tetragonal Y2TiIr4P3 (space group P-4m2, no. 115); r2SCAN meta-GGA; unit cell volume: 164.5 Å³; number of formula units Z: 1; volume per atom: 16.45 Å³
cubic W2MnSi (space group Fm-3m, no. 225); GGA-PBEsol (remark: not the ground state); cell volume: 217.9 Å³; number of formula units Z: 4